DFT results

When V6WFe5 [Immm] is calculated with r2SCAN, the absolute local spin moment on W including SOC is 0.46 Bohr magnetons, the absolute local spin moment on Fe including SOC is 2.48 Bohr magnetons and the net spin moment μ_S from a spin-orbit calculation is 3.87 μB per formula unit.

When KTl2VF6 [P21/c] is calculated with r2SCAN+U, the absolute local spin moment on V including SOC is 1.53 Bohr magnetons and the net spin moment μ_S from a spin-orbit calculation is 2.00 μB per formula unit.

We ran r2SCAN+U on MgNi(TeO3)2 [C2/c] and found that its absolute local spin moment on Ni including SOC is 1.70 Bohr magnetons.

When Ta4Mn2Si5 [Ibam] is calculated with r2SCAN, the absolute local spin moment on Mn including SOC is 2.64 Bohr magnetons.

When EuCuSb [P6_3/mmc] is calculated with r2SCAN, the absolute local spin moment on Eu including SOC is 6.83 Bohr magnetons and the net spin moment μ_S from a spin-orbit calculation is 6.99 μB per formula unit.

When LiLaNp2O8 [Cmmm] is calculated with r2SCAN+U, the absolute local spin moment on Np including SOC is 0.87 Bohr magnetons.

When Np(HPO3)2 [C2/m] is calculated with r2SCAN+rVV10, the absolute local spin moment on Np including SOC is 2.46 Bohr magnetons.

We ran r2SCAN+rVV10 on NaReBr6 [C2/m] and found that its absolute local spin moment on Re including SOC is 1.34 Bohr magnetons and its net spin moment μ_S from a spin-orbit calculation is 1.95 μB per formula unit.

We ran r2SCAN on La2Am [R-3m] and found that its absolute local spin moment on Am including SOC is 6.86 Bohr magnetons and its net spin moment μ_S from a spin-orbit calculation is 7.28 μB per formula unit.

We ran r2SCAN on Y3RuPt2In2Sn [Amm2] and found that its absolute local spin moment on Ru including SOC is 0.44 Bohr magnetons.

When NaNpVCl6 [P-31c] is calculated with r2SCAN+U+rVV10, the absolute local spin moment on Np including SOC is 3.55 Bohr magnetons and the absolute local spin moment on V including SOC is 2.47 Bohr magnetons.

When VW3(PO4)6 [P1] is calculated with r2SCAN+U, the absolute local spin moment on V including SOC is 1.54 Bohr magnetons, the absolute local spin moment on W including SOC is 0.43 Bohr magnetons and the net spin moment μ_S from a spin-orbit calculation is 4.87 μB per formula unit.

We ran r2SCAN+rVV10 on K2Np2Se5 [Cmce] and found that its absolute local spin moment on Np including SOC is 2.93 Bohr magnetons and its net spin moment μ_S from a spin-orbit calculation is 5.76 μB per formula unit.

When Ag5HgCl12 [P-1] is calculated with r2SCAN+rVV10, the absolute local spin moment on Ag including SOC is 0.38 Bohr magnetons.

We ran r2SCAN+rVV10 on C18H8Cl2CuI2N2O2 [P2_1/c] and found that its absolute local spin moment on Cu including SOC is 0.65 Bohr magnetons and its net spin moment μ_S from a spin-orbit calculation is 1.00 μB per formula unit.

We ran r2SCAN+U+rVV10 on KCoI3 [P63/mmc] and found that its absolute local spin moment on Co including SOC is 2.61 Bohr magnetons.

We ran r2SCAN on PbTc2O3F6 [P-3m1] and found that its absolute local spin moment on Tc including SOC is 0.16 Bohr magnetons and its net spin moment μ_S from a spin-orbit calculation is 0.63 μB per formula unit.

We ran r2SCAN+rVV10 on TlHgF6 [P-1] and found that its absolute local spin moment on Hg including SOC is 0.33 Bohr magnetons.

When Sc5Sn2Sb2 [Cmce] is calculated with r2SCAN, the absolute local spin moment on Sc including SOC is 0.15 Bohr magnetons and the net spin moment μ_S from a spin-orbit calculation is 1.20 μB per formula unit.

We ran r2SCAN+U on Cs2NpO2Cl4 [C2/m] and found that its absolute local spin moment on Np including SOC is 0.75 Bohr magnetons and its net spin moment μ_S from a spin-orbit calculation is 0.92 μB per formula unit.

When V2Ru5Ir [Amm2] is calculated with r2SCAN, the absolute local spin moment on V including SOC is 0.57 Bohr magnetons, the absolute local spin moment on Ru including SOC is 0.13 Bohr magnetons and the net spin moment μ_S from a spin-orbit calculation is 0.60 μB per formula unit.

We ran r2SCAN on Ni2Pt6Au [C2/m] and found that its absolute local spin moment on Ni including SOC is 1.18 Bohr magnetons.

When Ti2Pt2InAl [P-6m2] is calculated with r2SCAN, the absolute local spin moment on Ti including SOC is 0.49 Bohr magnetons.

When LiNpRh2 [P4/mmm] is calculated with r2SCAN, the absolute local spin moment on Np including SOC is 2.64 Bohr magnetons.

We ran r2SCAN+U+rVV10 on CdMn3I8 [R-3m] and found that its absolute local spin moment on Mn including SOC is 4.63 Bohr magnetons.

We ran r2SCAN on Bi4MnS7 [C2/m] and found that its absolute local spin moment on Mn including SOC is 4.29 Bohr magnetons.

We ran r2SCAN on BiMn2Se4 [Cmcm] and found that its absolute local spin moment on Mn including SOC is 4.14 Bohr magnetons and its net spin moment μ_S from a spin-orbit calculation is 8.94 μB per formula unit.

When Fr2RbEuF6 [Fm-3m] is calculated with r2SCAN, the absolute local spin moment on Eu including SOC is 5.84 Bohr magnetons and the net spin moment μ_S from a spin-orbit calculation is 5.97 μB per formula unit.

We ran r2SCAN on MnNiAu [Imm2] and found that its absolute local spin moment on Mn including SOC is 3.85 Bohr magnetons and its absolute local spin moment on Ni including SOC is 0.65 Bohr magnetons.

We ran r2SCAN+rVV10 on K3Pb2USe6 [C2/m] and found that its absolute local spin moment on U including SOC is 1.22 Bohr magnetons.

We ran r2SCAN+rVV10 on Tl2Cu2UTe4 [C2/m] and found that its absolute local spin moment on U including SOC is 2.09 Bohr magnetons.

We ran r2SCAN on UPt4Ge12 [Im-3] and found that its absolute local spin moment on U including SOC is 2.41 Bohr magnetons and its net spin moment μ_S from a spin-orbit calculation is 1.73 μB per formula unit.